DFT results

Task: estimate the rVV10 result for SnCdSe2 [P63mc] (remark: without LO-TO splitting).
Answer: top zone-centre optical mode 204 cm^-1

Task: estimate the EV93 result for Sn substituting for Ni in ilmenite NiTiO3 [R-3] (25% Sn) (remark: not the ground state).
Answer: net spin magnetic moment per cell 5.997 Bohr magnetons and maximum local spin moment 1.584 Bohr magnetons

Q: What does derived from the RPA on the spins' coupling (on r2SCAN+U's orbitals) give for monoclinic FeC$_{2}$O$_{4}$·2H$_{2}$O [C2/c] (remark: too small to rank the orders)?
A: The energy gain of the best antiparallel spin arrangement over parallel alignment in the random phase approximation is 3.5 meV per magnetic atom.

Task: estimate the r2SCAN+rVV10 result for KMg2BiSe [Cmcm].
Answer: formation energy from the elements -0.94 eV/atom

Task: estimate the r2SCAN+rVV10 result for Ra4US6 [R-3c].
Answer: average QTAIM atomic volume of Ra 32.0 Å³, average QTAIM atomic volume of U 19.2 Å³ and average QTAIM atomic volume of S 33.7 Å³

Task: estimate the r²SCAN result for monoclinic Ru$_{2}$Rh$_{3}$Pt$_{4}$ [C2/m].
Answer: mean atoms-in-molecules (AIM) charge on Ru 0.37 e, mean atoms-in-molecules (AIM) charge on Rh 0.10 e and mean atoms-in-molecules (AIM) charge on Pt -0.26 e

Q: What does r2SCAN shifted to the HSE06 gap give for orthorhombic TlV$_{2}$S$_{4}$ [Imm2]?
A: The computed onset energy in excess of the band gap E$_{g}$ is 0.34 eV, the threshold energy for direct absorption of 10 per micrometer is 1.21 eV, the direct-transition absorption coefficient α(589 nm) is 11 per μm and the η$_{max}$ of an ideal 0.5 μm thick solar cell (direct transitions only) is 20.0 %.

Q: What does r²SCAN give for HgPd2PtO6 [Cmmm]?
A: The ρλ product along the least favorable axis is 532 ×10⁻¹⁶ Ω m².

Task: estimate the PBEsol result for orthorhombic Al$_{2}$VO$_{5}$ [Cmcm].
Answer: frequency of the lowest Γ-point optical mode (negative values denote imaginary frequencies) 162.6 cm^-1

Task: estimate the r²SCAN result for tetragonal Fe$_{2}$Ga$_{3}$N$_{5}$ [I$\bar{4}$m2].
Answer: largest atomic magnetic moment 3.29 Bohr magnetons, saturation magnetisation μ_0M_s 0.00 T and lowest energy among non-FM spin configurations, referenced to FM -679 meV per magnetic atom

Q: What does r2SCAN+U give for rhombohedral MoSiP$_{3}$O$_{11}$ [R$\bar{3}$c] (at T = 600 K)?
A: The κ$_{L}$,a is 2.2 W/m-K, the b-axis lattice thermal conductivity is 2.2 W/m-K and the lattice thermal conductivity κ$_{l}$ in the c direction is 2.4 W/m-K.

Task: estimate the r2SCAN+rVV10 result for Ba(110) on Mo2C(101) (ζ-Fe2N structure).
Answer: interfacial distance 2.24 angstrom

Q: What does r2SCAN+rVV10 give for orthorhombic TiGeSe$_{4}$ [Cmc2$_{1}$]?
A: The conduction-band effective mass is 0.82 m_e.

Q: What does the study of adsorption in HSE06 (starting from r2SCAN+rVV10's structures) give for a (100)-oriented orthorhombic Ag$_{6}$AuSn surface [Pmm2]?
A: The E$_{ad}$ of H using HSE06 is 0.15 eV.

Task: estimate the SG4 result for rhombohedral BaGe$_{7}$P$_{12}$ [R$\bar{3}$].
Answer: bulk modulus 45 GPa

Task: estimate the r2SCAN+rVV10 result for a film of Si(110) [Fd$\bar{3}$m] on BiNbO$_{4}$(010) [Pnna].
Answer: ideal work of separation 1.20 J m⁻², minimum interfacial distance 1.65 angstrom and interface dipole 2.13 eV